DFT results

Calculations on orthorhombic Ga2Al2As2O9 (Pbam) (absolute temperature 300 K) with r²SCAN yield a c-axis lattice thermal conductivity of 8.8 W/m-K. With r²SCAN, we obtain for monoclinic AgZnGaS3 (Cm) (absolute temperature 600 K) a lattice contribution to the thermal conductivity parallel to a of 1.1 W/m-K, a κph ∥ b of 1.6 W/m-K and a c-axis lattice thermal conductivity of 1.1 W/m-K. With r2SCAN+rVV10, we obtain for InGeAsS (P3m1) (at 300 K) a lattice contribution to the thermal conductivity parallel to a of 21 W/m-K, a κph ∥ b of 21 W/m-K and a c-axis lattice thermal conductivity of 2.3 W/m-K. Calculations on orthorhombic SrPtO3 (Cmcm) (absolute temperature 300 K) with r²SCAN yield a lattice thermal conductivity of 29 W/m-K, a lattice thermal conductivity κl in the absence of isotopic disorder of 29 W/m-K, a phonon thermal conductivity for a grain size of 100 nm of 17 W/m-K, a lattice heat diffusivity of 11 mm²/s, a volumetric heat capacity at constant volume of 2.59 MJ/(m³ K) and a heat-capacity-weighted anharmonic phonon linewidth as a percentage of frequency of 0.64. With r2SCAN+rVV10, we obtain for cubic Ga4Sb3As (P-43m) (absolute temperature 300 K) a lattice thermal conductivity of 26 W/m-K, a lattice thermal conductivity κl in the absence of isotopic disorder of 26 W/m-K, a phonon thermal conductivity for a grain size of 100 nm of 9.1 W/m-K, a lattice heat diffusivity of 18 mm²/s, a volumetric heat capacity at constant volume of 1.46 MJ/(m³ K) and a heat-capacity-weighted anharmonic phonon linewidth as a percentage of frequency of 0.55. When GaAs0.25Sb0.75 (alloy, F-43m) is measured, the thermal conductivity is 0.058 W/(cm K) (ceramic, 300 K, total, hot pressed). Calculations on orthorhombic Zn2SiO5 (Imm2) (absolute temperature 300 K) with r²SCAN yield a lattice thermal conductivity of 4.0 W/m-K, a lattice thermal conductivity κl in the absence of isotopic disorder of 4.0 W/m-K, a phonon thermal conductivity for a grain size of 100 nm of 2.5 W/m-K, a lattice heat diffusivity of 1.9 mm²/s, a volumetric heat capacity at constant volume of 2.15 MJ/(m³ K) and a heat-capacity-weighted anharmonic phonon linewidth as a percentage of frequency of 3.0. With r²SCAN, we obtain for monoclinic MgBe2Se3 (Cc) (absolute temperature 600 K) a lattice thermal conductivity of 8.7 W/m-K, a lattice thermal conductivity κl in the absence of isotopic disorder of 9.1 W/m-K, a phonon thermal conductivity for a grain size of 100 nm of 5.3 W/m-K, a lattice heat diffusivity of 4.4 mm²/s, a volumetric heat capacity at constant volume of 1.99 MJ/(m³ K) and a heat-capacity-weighted anharmonic phonon linewidth as a percentage of frequency of 1.7. With r²SCAN, we obtain for SrGe(PO4)2 (C2/c) (at 600 K) a lattice thermal conductivity of 2.0 W/m-K, a lattice thermal conductivity κl in the absence of isotopic disorder of 2.0 W/m-K, a phonon thermal conductivity for a grain size of 100 nm of 1.8 W/m-K, a lattice heat diffusivity of 0.67 mm²/s, a volumetric heat capacity at constant volume of 2.91 MJ/(m³ K) and a heat-capacity-weighted anharmonic phonon linewidth as a percentage of frequency of 4.2.